DFT results

Compound; Space group; Theory; Calculated least direct gap [eV]; Calculated band gap with spin-orbit coupling [eV]; Calculated least direct gap with spin-orbit coupling [eV]
Zn2SnGeN4; I-4; HSE06; 2.03; 2.03; 2.03